* ordered K0.5Li0.5N3 (I222): the learned potential PET-MAD energy above the crystal of the most stable alternative structure found, with both relaxed and evaluated by a machine-learned potential -56 meV per atom
* LiMn2O6P (P-1): the learned potential PET-OMATPES energy above the crystal of the most stable alternative structure found, with both relaxed and evaluated by a machine-learned potential -9 meV per atom